With r2SCAN meta-GGA, we obtain for orthorhombic AgPdO2 (Pmmm) an unscreened Drude plasma energy of 3.18 eV, a smallest principal value of unscreened ħω_p of 1.79 eV, an energy of the lowest-lying plasmon of 2.03 eV, an onset of interband transitions of 0.73 eV, a width of the transparency window above the plasmon of 0.61 eV and an αs (opaque sample) of 64 %.
With r2SCAN meta-GGA, we obtain for orthorhombic Sc5MgIr6 (Immm) an unscreened Drude plasma energy of 5.12 eV, a smallest principal value of unscreened ħω_p of 4.96 eV, an energy of the lowest-lying plasmon of 12.81 eV, a localised surface plasmon Q factor (−ε1/ε2) for 633 nm light of 0.71, an αs (opaque sample) of 37 % and a visible transmittance T_vis at a film thickness of 10 nm of 37 %.